Simulation summary

[r2SCAN meta-GGA] AmTa2O7 (space group C2/m): volume of the unit cell = 485.2 Å³, number of formula units Z = 4
[r2SCAN+D3(BJ)-ATM] KAgC2 (space group P4/mmm): volume of the unit cell (4 atoms) = 93.75 Å³
[r2SCAN meta-GGA] Tl2OsCl2F4 (space group C2/m): volume of the unit cell = 404.8 Å³, number of formula units Z = 2
[DFT (PBEsol)] cubic Ta6AuCu (space group Pm-3): volume of the unit cell (Z = 1) = 134.9 Å³
[r2SCAN meta-GGA] orthorhombic Ta2SnSe4 (space group Imm2): volume of the unit cell (Z = 2) = 335.2 Å³, volume per atom = 23.94 Å³
[vdW-DF3-opt2] trigonal CsGeSb (space group P3m1): volume of the unit cell = 106.1 Å³, number of atoms in the cell = 3
[r2SCAN+U] triclinic FeZrF6 (space group P-1): volume of the unit cell = 124.1 Å³, number of atoms in the cell = 8
[r2SCAN+D3(BJ)] trigonal Se (space group P3221): volume of the unit cell = 79.87 Å³, number of atoms in the cell = 3
[r2SCAN+rVV10] C3H3O3N3 (space group C2/c): volume of the unit cell (Z = 4) = 456.5 Å³
[SevenNet-0+D3(BJ) (machine-learned potential)] triclinic Al3GaPAs2Sb (space group P1): volume of the unit cell (8 atoms) = 186.7 Å³
[r2SCAN meta-GGA] MgGa2SnN4 (space group I-42m): volume of the unit cell = 201.1 Å³, number of atoms in the cell = 16
[DFT (PBE)] tetragonal Y4Ga3AlN8 (space group P-4): volume of the unit cell = 228.3 Å³, number of formula units Z = 1